First-principles data

Li5Tc3O13 (P6_3, no. 173) / r2SCAN / conventional cell volume (Z = 2) 581.7 Å³
Re3Co3Pt2 (P-6m2) / PET-OMat-S (machine-learned potential) / cell volume (Z = 1) 109.1 Å³
ordered Cd0.5Mg0.5Te (Pmm2, no. 25) / HISS / cell volume V (12 atoms) 409.8 Å³
D022 TaPd3 (I4/mmm, no. 139) / r2SCAN / conventional cell volume 121.4 Å³ / number of atoms in the cell 8
HfW2AlN4 (P3m1, no. 156) / r2SCAN / unit cell volume 96.30 Å³ / number of formula units Z 1
AlB3P4 (Imm2, no. 44) / GFN1-xTB (tight binding) / unit cell volume (16 atoms) 300.6 Å³ / volume per atom 18.79 Å³
Ba2CaZr2O7 (Cc, no. 9) / r2SCAN / volume of the unit cell (48 atoms) 732.5 Å³ / volume per atom 15.26 Å³
Pr2Fe4Ge5 (Ibam) / PBE / cell volume V (44 atoms) 770.9 Å³
La3Pt8Ga3 (C2/m) / r2SCAN / unit cell volume 547.7 Å³ / number of atoms in the cell 28 / volume per atom 19.56 Å³
Hf2TiN3 (I4/mmm, no. 139) / r2SCAN / cell volume V 132.4 Å³ / number of atoms in the cell 12 / volume per atom 11.03 Å³
W3B2 (P4/mbm, no. 127) / r2SCAN / volume of the conventional unit cell 114.8 Å³ / number of atoms in the cell 10 / volume per atom 11.48 Å³
D0a MoNi3 / r2SCAN / unit cell volume 92.32 Å³ / number of atoms in the cell 8 / volume per atom 11.54 Å³